Sr$_{2}$CdBi$_{2}$ in No. 36 by vdW-DF-cx => unit cell volume 681.8 Å³, number of atoms in the cell 20
Ge3Sn3N8 in P-6 by PET-OMat-S+D3(BJ) (machine-learned potential) => conventional cell volume 199.0 Å³, number of atoms in the cell 14